Formula & Space group & Functional & Result \\
\hline
CdTa2S4 & P3m1 & r²SCAN+rVV10 & unit cell volume 140.6 Å³; number of formula units Z 1; volume per atom 20.08 Å³ \\
Cu$_{2}$Nb & Immm, no. 71 & r²SCAN & cell volume V (Z = 2) 82.35 Å³; volume per atom 13.72 Å³ \\
PtCuLi$_{2}$O$_{4}$ & P2/m, no. 10 & r²SCAN+U & unit cell volume (Z = 1) 76.72 Å³ \\
Mo$_{3}$V$_{4}$Ta & P4/mmm, no. 123 & PET-OMat-S (machine-learned potential) & cell volume V 118.4 Å³; number of formula units Z 1 \\